USeAs (space group P4/nmm, no. 129)
functional: WC
mean density of states in a window of roughly ±0.2 eV centred on E$_F$: 1.908 states/eV per atom
DOS spin polarization near E$_F$: 82.11 %
maximum local spin moment: 2.039 Bohr magnetons
measured: ordered moment = 1.36 μB (for U, neutron diffraction)

MgBe$_3$Se$_4$ (space group Pmn2$_1$, no. 31)
functional: r2SCAN+rVV10
mean atomic volume: 19.1 A^3/atom

P6$_3$mc GaN(11$\bar{2}$0)/I4/mmm Ba$_4$Sb$_2$O(001) heterostructure
functional: r2SCAN+rVV10 with HSE06 band edges
valence-band offset (GaN minus Ba$_4$Sb$_2$O): -2.31 eV
conduction-band offset (GaN minus Ba$_4$Sb$_2$O): -0.07 eV

layered perovskite Ca$_3$Ti$_2$O$_7$, titanium interstitial (Ti$_\text{i}$)
functional: DD-RSH-CAM
(4+/3+) CTL above the VBM: 4.32 eV

MgCu$_2$F$_8$ (space group I422, no. 97), zinc atom occupying a copper lattice site (Zn$_\text{Cu}$), 1 in every 8 substituted
functional: r2SCAN+D3(BJ)
calculated occupied-unoccupied gap: 0.453 eV

K$_2$CaCuCl$_5$ (space group Cmc2$_1$, no. 36)
functional: r2SCAN+rVV10
hole effective mass along the a axis: 1.2 m0
hole effective mass along c: 8.5 m0

BiSc$_6$Se$_3$ (space group P2$_1$/m, no. 11), (30$\bar{1}$) face
functional: DFT-r2SCAN
surface formation energy: 0.89 J/m^2

monoclinic HfO2 (space group P21/c), Nb on Hf's site next to Sn on Hf's site
functional: DFT-HSE06
(+/0) CTL above the VBM: 3.78 eV
(+/0) CTL below the CBM: 1.91 eV
(0/2-) CTL above the VBM: 4.49 eV
(0/2-) CTL below the CBM: 1.20 eV
(2-/3-) CTL above the VBM: 4.96 eV
(2-/3-) CTL below the CBM: 0.72 eV

CaMgCu (space group P4/nmm, no. 129), (100) face, slab thickness = 8.5 Å
functional: r2SCAN+D3(BJ)
electron work function: 3.24 eV

MgZn$_4$O$_5$ (space group P3m1, no. 156), absolute temperature 300 K
functional: DFT-r2SCAN
lattice thermal conductivity (κ$_l$) along [100]: 36 W/(m K)
b-direction phonon thermal conductivity k$_{ph}$: 36 W/(m K)
κ$_L$ along c: 19 W/(m K)

Ag1 Te2 Tm1 (space group P3̄m1, trigonal)
functional: DFT-HSE06
remark: 4f levels left out
calculated smallest direct band-gap energy E$_g$,dir: 1.89 eV
calculated band gap including spin-orbit coupling: 0.91 eV

VFeAlC (space group P$\bar{3}$m1, no. 164)
functional: DFT-r2SCAN
electric field gradient (EFG) V$_{zz}$ at vanadium nuclei: 1.45 ×10²¹ V/m²
EFG asymmetry parameter η at the V site: 0.00
size of the V NMR quadrupolar coupling C$_Q$: 1.82 MHz
highest V NQR frequency: 0.391 MHz
electric field gradient (EFG) V$_{zz}$ at iron nuclei: -2.02 ×10²¹ V/m²
EFG asymmetry parameter η at the Fe site: 0.00

Hg$_4$InGa$_7$O$_{16}$ (space group C2/m, no. 12)
functional: DFT-HSE06
HSE06 conduction-band complexity factor: 1
effective mass m* of electrons along the axis of smallest mass from the HSE06 hybrid functional: 0.19 m0
effective mass m* of electrons along the axis of largest mass from the HSE06 hybrid functional: 0.22 m0
smallest HSE06 direct gap between the first and second conduction bands near the band edge: 2.33 eV
assured electron complexity factor (HSE06): 1
assured DOS mass m$_d$* for electrons from HSE06: 0.21 m0

LiFeSi$_2$O$_6$ clinopyroxene (space group P2$_1$/c, no. 14)
functional: r2SCAN+U
formation energy relative to the convex hull: 0.0 meV/atom
mass per unit volume: 3.43 g/cm^3

Cu$_2$ZnO$_3$ (space group Pmmn, no. 59), absolute temperature 300 K
functional: DFT-r2SCAN
wavenumber below which vibrational modes carry 50% of the heat current: 66 cm⁻¹
wavenumber below which vibrational modes carry 90% of the heat current: 235 cm⁻¹

K6Co2O7 (space group P21/c)
functional: r2SCAN+U
formation energy per atom: -1.46 eV/atom